DFT results

DFT-r2SCAN gives Sc3Nb2C4 (C2/m) an interband ε2 (3 eV) of 11 and an interband ε2 (5 eV) of 8.9.

DFT-PBEsol gives Pt3ZnGa2 (P4/mmm) an elastic constant C33 of 358.0 GPa, an elastic constant C44 of 32.81 GPa and a Poisson's ratio (Hill average) of 0.440.

r²SCAN+rVV10 gives YBiSe3 (R3m) (at T = 600 K) a median speed (heat carriers along the worst direction) of 1.4 km/s and a median lifetime (heat carriers along the worst direction) of 56 ps.

DFT-r2SCAN predicts that Co2MnIn (P4/mmm) has a unscreened plasma energy of free electrons of 3.20 eV, a least unscreened plasma energy over polarisations of 1.41 eV, a lowest plasmon of 13.48 eV, a sunlight absorbed by an opaque piece of 47 %, a daylight through a 10 nm film of 26 % and a width of hyperbolic range of 0.01 eV.

r²SCAN+rVV10 gives hexagonal Ti(0001)/cubic GaSb(110) a shortest distance across of 2.49 Å and an interface dipole of 0.484 eV.

DFT-r2SCAN predicts that Ag3Au4Ge (I4/mmm) has a unscreened plasma energy of free electrons of 6.26 eV, a least unscreened plasma energy over polarisations of 5.48 eV, a plasmonic quality −ε1/ε2 at 633 nm of 0.89, a sunlight absorbed by an opaque piece of 26 %, a daylight through a 10 nm film of 26 % and a width of hyperbolic range of 0.00 eV.

DFT-r2SCAN predicts that Pd2GaBi (Pmmn) has an interband ε2 (3 eV) of 11 and an interband ε2 (5 eV) of 6.9.

r²SCAN+D4 predicts that Sb2SeS2 (R-3m) has a volume of 25 Å³ per atom.

DFT-HSE06 gives NbMoWPt2Si6 (P1) (P1 order with 0% unlike pairs) (remark: doubtful: it includes the strain energy of another functional's geometry) a formation energy of -0.4 eV per atom.

DFT-r2SCAN predicts that the (111) surface of Al2Ge2O7 (C2/c) has a surface energy of 1.4 J/m².

DFT-PBEsol predicts that MnNi5Ga4 (P4/mmm) has a density of states within about 0.2 eV of the Fermi level of 0.526 states/eV per atom, a spin polarisation near the Fermi level of -8.00 % and a largest spin moment on one atom of 3.281 μB.

DFT-r2SCAN predicts that ordered Mg2.5Zn0.5N2 (Pmmn) (at T = 300 K) has a lattice thermal conductivity of 6.8 W/(m K), an isotopically pure lattice thermal conductivity of 6.9 W/(m K), a lattice thermal conductivity in 100 nm grains of 4.5 W/(m K), a lattice thermal diffusivity of 2.6 mm²/s, an isochoric heat capacity of 2.60 MJ/(m³ K) and a heat capacity weighted anharmonic linewidth percent of frequency of 2.4.

DFT-r2SCAN predicts that BaPdSn3 (I4mm) has a magnetic moment of 0.0 μB per atom.

DFT-r2SCAN predicts that HfTi2Ta3 (P3m1) has a formation energy of 0.1 eV per atom.

DFT-r2SCAN gives Ba2AgGe3 (Fddd) a formation energy of -0.6 eV per atom.

DFT-r2SCAN predicts that Ca2MgWN4 (Pmn21) has a highest phonon frequency of 927 cm-1 and a highest longitudinal phonon frequency at gamma of 926 cm-1.